First-principles data

r²SCAN run on Y8Pd2Pt (space group C2/m) finished: E_above_hull = 63 meV per atom, E_coh = 4.82 eV atom⁻¹, DOS at the Fermi level = 0.90 per eV per atom, band value of the electronic specific heat coefficient = 23.2 mJ/(mol K²), density ρ = 6.37 g/cm³, heat of formation with spin-orbit effects included = -0.556 eV atom⁻¹
r²SCAN run on VPd5Au4 (space group P4/mmm) finished: E_above_hull = 30 meV per atom, E_coh = 4.04 eV atom⁻¹, DOS at the Fermi level = 0.62 per eV per atom, band value of the electronic specific heat coefficient = 14.6 mJ/(mol K²), density ρ = 14.39 g/cm³, heat of formation with spin-orbit effects included = -0.159 eV atom⁻¹
r²SCAN run on LaAl2 (space group P6_3/mmc) finished: E_above_hull = 21 meV per atom, E_coh = 4.22 eV atom⁻¹, DOS at the Fermi level = 0.74 per eV per atom, band value of the electronic specific heat coefficient = 5.22 mJ/(mol K²), density ρ = 4.74 g/cm³; vs lab value: LaAl2 (Fd-3m): density 4.74 g/cm³ (X-ray density); LaAl2 (cubic Laves, Fd-3m): Sommerfeld coefficient 11.01 mJ/(mol K²) (specific heat)
r²SCAN run on ScZnIn2 (space group Cmcm) finished: E_above_hull = 65 meV per atom, E_coh = 2.90 eV atom⁻¹, DOS at the Fermi level = 0.31 per eV per atom, band value of the electronic specific heat coefficient = 2.92 mJ/(mol K²), density ρ = 6.90 g/cm³
r²SCAN run on FeNi6Pt12 (space group R-3) finished: E_above_hull = 49 meV per atom, E_coh = 5.43 eV atom⁻¹, DOS at the Fermi level = 0.91 per eV per atom, band value of the electronic specific heat coefficient = 40.9 mJ/(mol K²), density ρ = 17.27 g/cm³, heat of formation with spin-orbit effects included = -0.114 eV atom⁻¹
r²SCAN run on Y2Ni3PtSi4 (space group P-4m2) finished: E_above_hull = 0.0 meV per atom, E_coh = 5.61 eV atom⁻¹, DOS at the Fermi level = 0.40 per eV per atom, band value of the electronic specific heat coefficient = 9.4 mJ/(mol K²), density ρ = 7.24 g/cm³, heat of formation with spin-orbit effects included = -0.952 eV atom⁻¹
r2SCAN+rVV10 run on BaCuBiSb (space group P4/nmm) finished: E_above_hull = 39 meV per atom, E_coh = 3.54 eV atom⁻¹, DOS at the Fermi level = 0.50 per eV per atom, band value of the electronic specific heat coefficient = 4.68 mJ/(mol K²), density ρ = 7.47 g/cm³, heat of formation with spin-orbit effects included = -0.631 eV atom⁻¹
r2SCAN+rVV10 run on Ba2Pd5Bi3 (space group Ibam) finished: E_above_hull = 47 meV per atom, E_coh = 4.02 eV atom⁻¹, DOS at the Fermi level = 0.65 per eV per atom, band value of the electronic specific heat coefficient = 15.4 mJ/(mol K²), density ρ = 9.65 g/cm³, heat of formation with spin-orbit effects included = -0.559 eV atom⁻¹
r²SCAN run on Zr2As2TeSe (space group Imm2) finished: E_above_hull = 38 meV per atom, E_coh = 4.76 eV atom⁻¹, DOS at the Fermi level = 0.07 per eV per atom, band value of the electronic specific heat coefficient = 0.96 mJ/(mol K²), density ρ = 6.82 g/cm³, heat of formation with spin-orbit effects included = -1.110 eV atom⁻¹
r²SCAN run on Ca2MgTcO6 (space group P2_1/c) finished: E_above_hull = 0.0 meV per atom, E_coh = 5.52 eV atom⁻¹, DOS at the Fermi level = 0.16 per eV per atom, band value of the electronic specific heat coefficient = 3.8 mJ/(mol K²), density ρ = 4.35 g/cm³
r²SCAN run on FeNi14Ir (space group Amm2) finished: E_above_hull = 33 meV per atom, E_coh = 4.81 eV atom⁻¹, DOS at the Fermi level = 1.02 per eV per atom, band value of the electronic specific heat coefficient = 38.4 mJ/(mol K²), density ρ = 10.15 g/cm³, heat of formation with spin-orbit effects included = -0.005 eV atom⁻¹
r²SCAN run on Sc2CoB6 (space group Pbam) finished: E_above_hull = 0.0 meV per atom, E_coh = 6.30 eV atom⁻¹, DOS at the Fermi level = 0.24 per eV per atom, band value of the electronic specific heat coefficient = 5.04 mJ/(mol K²), density ρ = 4.34 g/cm³
r2SCAN+rVV10 run on Ca2FeRuB2 (space group P-4m2) finished: E_above_hull = 55 meV per atom, E_coh = 5.01 eV atom⁻¹, DOS at the Fermi level = 0.33 per eV per atom, band value of the electronic specific heat coefficient = 4.68 mJ/(mol K²), density ρ = 3.81 g/cm³
r²SCAN run on BaRhCu2 (space group R-3m) finished: E_above_hull = 7 meV per atom, E_coh = 3.93 eV atom⁻¹, DOS at the Fermi level = 0.48 per eV per atom, band value of the electronic specific heat coefficient = 4.56 mJ/(mol K²), density ρ = 7.06 g/cm³
r²SCAN run on Hf5S8 (space group C2/m) finished: E_above_hull = 29 meV per atom, E_coh = 6.01 eV atom⁻¹, DOS at the Fermi level = 0.31 per eV per atom, band value of the electronic specific heat coefficient = 9.5 mJ/(mol K²), density ρ = 7.04 g/cm³, heat of formation with spin-orbit effects included = -1.744 eV atom⁻¹
r²SCAN run on NiRh2Cu (space group Pmm2) finished: E_above_hull = 69 meV per atom, E_coh = 4.79 eV atom⁻¹, DOS at the Fermi level = 1.16 per eV per atom, band value of the electronic specific heat coefficient = 10.92 mJ/(mol K²), density ρ = 10.8 g/cm³
r²SCAN run on ZrAuGaSn (space group Pmmm) finished: E_above_hull = 81 meV per atom, E_coh = 4.23 eV atom⁻¹, DOS at the Fermi level = 0.38 per eV per atom, band value of the electronic specific heat coefficient = 3.60 mJ/(mol K²), density ρ = 10.27 g/cm³, heat of formation with spin-orbit effects included = -0.436 eV atom⁻¹
r²SCAN run on FrHgF5 (space group Imma) finished: E_above_hull = 3 meV per atom, DOS at the Fermi level = 0.42 per eV per atom, band value of the electronic specific heat coefficient = 6.86 mJ/(mol K²), density ρ = 5.75 g/cm³, heat of formation with spin-orbit effects included = -1.677 eV atom⁻¹
r²SCAN run on Pd6InAl (space group P4/mmm) finished: E_above_hull = 41 meV per atom, E_coh = 4.36 eV atom⁻¹, DOS at the Fermi level = 0.74 per eV per atom, band value of the electronic specific heat coefficient = 13.92 mJ/(mol K²), density ρ = 10.62 g/cm³
r²SCAN run on Y2Ni3Ge2 (space group C2/m) finished: E_above_hull = 106 meV per atom, E_coh = 4.90 eV atom⁻¹, DOS at the Fermi level = 0.53 per eV per atom, band value of the electronic specific heat coefficient = 8.75 mJ/(mol K²), density ρ = 7.14 g/cm³
r²SCAN run on Y5Co2B6 (space group R-3m) finished: E_above_hull = 0.0 meV per atom, E_coh = 5.69 eV atom⁻¹, DOS at the Fermi level = 0.35 per eV per atom, band value of the electronic specific heat coefficient = 10.8 mJ/(mol K²), density ρ = 5.31 g/cm³
r²SCAN run on Ra3Ni2H12 (space group P-3m1) finished: E_above_hull = 35 meV per atom, E_coh = 2.80 eV atom⁻¹, DOS at the Fermi level = 0.07 per eV per atom, band value of the electronic specific heat coefficient = 2.9 mJ/(mol K²), density ρ = 5.84 g/cm³, heat of formation with spin-orbit effects included = -0.349 eV atom⁻¹
r²SCAN run on LaPt2ZnSi (space group P4/nmm) finished: E_above_hull = 1 meV per atom, E_coh = 5.34 eV atom⁻¹, DOS at the Fermi level = 0.67 per eV per atom, band value of the electronic specific heat coefficient = 7.90 mJ/(mol K²), density ρ = 10.98 g/cm³, heat of formation with spin-orbit effects included = -1.037 eV atom⁻¹
r2SCAN+U run on VSbO2 (space group C2/m) finished: E_above_hull = 183 meV per atom, DOS at the Fermi level = 0.28 per eV per atom, band value of the electronic specific heat coefficient = 2.68 mJ/(mol K²), density ρ = 6.14 g/cm³, heat of formation with spin-orbit effects included = -1.701 eV atom⁻¹